Simulation summary

With DFT-r2SCAN, we obtain for La$_{5}$AuIn$_{4}$ [P4/mmm] a formation energy per atom of -0.67 eV per atom.

With DFT-r2SCAN, we obtain for Mg$_{5}$Rh$_{4}$Ga$_{2}$ [P$\bar{1}$] a plasma energy ħω_p of 4.50 eV, an rms band velocity at the Fermi level of 7.05 ×10⁵ m/s, a figure of merit ρ$_{0λ}$ of 17.8 ×10⁻¹⁶ Ω m², a ħω_p,min of 3.76 eV, an ω$_{p}$,max of 5.36 eV and a ρλ product along the best axis of 13.2 ×10⁻¹⁶ Ω m².

Calculations on Se$_{0.51}$As$_{0.34}$Ge$_{0.15}$ glass with r²SCAN+rVV10 (remark: a learned potential made the glass) yield an optical dielectric constant of 8.25 and a relative permittivity ε$_{r}$ (static) of 11.3.

Calculations on Rb$_{4}$Mg$_{3}$H$_{10}$ [Cmce] with DFT-HSE06 yield a theoretical minimum direct energy gap of 4.59 eV and a theoretical band gap with SOC of 4.47 eV.

Calculations on Ag6OsF12 [R-3] with DFT-r2SCAN yield a m$_{e}$* of 38.00 m₀.

With r²SCAN+rVV10, we obtain for Na$_{3}$DyTm$_{2}$Te$_{6}$ [C2/m] an electron effective mass along a of 0.39 m₀, an electron effective mass along the b axis of 0.39 m₀ and an electron effective mass perpendicular to the ab plane of 0.64 m₀.

With DFT-r2SCAN, we obtain for LuGa [Cmcm] an ε′(633 nm) of 1.2 and an imaginary part of the dielectric constant at a wavelength of 633 nm of 14.

With derived from r²SCAN and from AFQMC on cohesion (with the RPA's size correction), we obtain for BeGeN$_{2}$ [Pna2$_{1}$] an AFQMC cohesive energy density of 0.5564 eV/Å³.

With DFT (LDA), we obtain for Sr$_{2}$SSe [R$\bar{3}$m] a theoretical smallest valence-to-conduction band gap at the same k-point of 2.692 eV.

With r²SCAN+rVV10 with HSE06 band edges, we obtain for As$_{2}$Se$_{3}$(010) [P2$_{1}$/c] on top of MgGeAs$_{2}$(001) [I$\bar{4}$2d] a valence band offset of As$_{2}$Se$_{3}$ with respect to MgGeAs$_{2}$ of -0.132 eV and a conduction band offset of As$_{2}$Se$_{3}$ with respect to MgGeAs$_{2}$ of 0.319 eV.

Calculations on GaBP$_{2}$ [P3m1] ((10$\bar{1}$0) biaxial strain, ε = +0.8%) with PET-OMAD-S (machine-learned potential) yield a strain-induced change in total energy of 1.498 meV/atom and a mean in-plane normal stress in the tension-positive convention of 1.930 GPa.

Calculations on substitutional F on the Se site (F$_{Se}$) in Cu$_{2}$InAlSe$_{4}$ [I$\bar{4}$2m] with r²SCAN with HSE06 band edges yield a number of unpaired electrons in the +1 charge state of 0.00, a number of unpaired electrons in the 0 charge state of 1 and a number of unpaired electrons in the -1 charge state of 0.00.

With DFT-PBEsol, we obtain for BaGeF4 [Amm2] a ρ of 4.441 g/cm3, a mean distance to the closest neighbouring atom of 2.150 Å, a lattice parameter a of 5.561 Å, a b-axis lattice constant of 6.118 Å, a cell parameter along the c axis of 6.286 Å and an average distance from the Ba site to its 8 nearest neighbors of 2.664 Å.

Calculations on BaRh2 [Fd-3m] with DFT-r2SCAN yield a shear modulus of 31.1 GPa, a Young's modulus E of 85.0 GPa, a lateral contraction ratio ν of 0.37, a ρ of 9.39 g/cm3, a bulk modulus −V(∂P/∂V) of 105 GPa and a universal elastic anisotropy (A$_{U}$) of 0.02.

Calculations on Cu2FeZr3S8 [R-3m] with DFT-r2SCAN yield a max. atomic-sphere spin moment m$_{s}$ of 3.47 Bohr magnetons.

Calculations on Ba$_{2}$MgWO$_{6}$(110) [Fm$\bar{3}$m] on top of La$_{2}$O$_{3}$(110) [Ia$\bar{3}$] with r²SCAN+rVV10 with HSE06 band edges yield a valence band offset of Ba$_{2}$MgWO$_{6}$ with respect to La$_{2}$O$_{3}$ of -0.76 eV and a conduction band offset of Ba$_{2}$MgWO$_{6}$ with respect to La$_{2}$O$_{3}$ of -1.38 eV.